Calculated properties

formula & symmetry & method & result \\
\hline
Hf1 Rb4 Te4 & I$\bar{4}$2m, No. 121 & DFT-HSE06 & unit cell volume 840.9 Å³; number of atoms in the cell 18 \\
Au1 P1 Sr2 & R$\bar{3}$m, No. 166 & DFT-r2SCAN & unit cell volume (hexagonal axes) 378.5 Å³; number of atoms in the cell 12 \\
O8 Sc1 Ta2 Y1 & P2, No. 3 & DFT-HSE06 & volume of the conventional unit cell (12 atoms) 146.2 Å³ \\
Al1 In1 P1 Sb1 & R3m, No. 160 & DFT-r2SCAN & cell volume V (hexagonal axes) 329.8 Å³; number of formula units Z 3 \\
Ba8 Pt4 Sr1 & C2/m, No. 12 & DFT-r2SCAN & unit cell volume 1194 Å³; number of formula units Z 2; volume per atom 45.91 Å³ \\
Ac1 O4 V1 & I4$_{1}$/a, No. 88 & DFT-r2SCAN & unit cell volume (Z = 4) 347.0 Å³; volume per atom 14.46 Å³ \\
MoSi2-type Au2Al & I4/mmm & DFT-r2SCAN & cell volume 98.28 Å³; number of atoms in the cell 6; volume per atom 16.38 Å³ \\
Mg1 Se2 Zn1 & P$\bar{6}$m2, No. 187 & DFT-r2SCAN & unit-cell volume 94.03 Å³; number of formula units Z 1; volume per atom 23.51 Å³ \\